Simulation summary

Ag2ZnSiTe4 (I-4), temperature: 900, bands: hse06, carriers: holes, doping: 19 | AMSET without the carriers' screening of phonons (r2SCAN's bands fitted to HSE06's, with spin-orbit coupling) | S (AMSET, p = 10¹⁹ cm⁻³, T = 900 K): 417 uV/K
yttrium silver gold telluride (Y3Ag2AuTe6) (P31m), temperature: 900, bands: hse06, carriers: holes, doping: 19 | AMSET without the carriers' screening of phonons (r2SCAN's bands fitted to HSE06's, with spin-orbit coupling) | S (AMSET, p = 10¹⁹ cm⁻³, T = 900 K): 415 uV/K | AMSET power factor S²σ at optimal hole doping at 900 K: 14.2 μW/(cm K²) | AMSET best-axis power factor S²σ at optimal hole doping at 900 K: 14.8 μW/(cm K²) | best-to-worst-axis S²σ ratio at 900 K from AMSET, at the hole concentration that maximises the best-axis S²σ: 1.1 | maximum p-type thermoelectric figure of merit at 900 K (assumed κL): 0.74